rhombohedral HfNi<sub>4</sub>Al<sub>3</sub> [R-3m] / r2SCAN / ⟨ε<sub>2</sub>^inter⟩ (800–2500 nm): 26
tetragonal ScRh<sub>2</sub>Sn [I4/mmm] / r2SCAN / ⟨ε<sub>2</sub>^inter⟩ (800–2500 nm): 14